[r²SCAN+rVV10] AuZn2Bi (space group P21/m), no spin: formation energy = -0.1 eV atom⁻¹
[r²SCAN] SbO(AsO4) (space group P212121) (remark: signs depend on the cell's orientation): r63 (electronic contribution) = -0.17 pm/V, r52 (electronic contribution) = -0.17 pm/V, r41 (electronic contribution) = -0.18 pm/V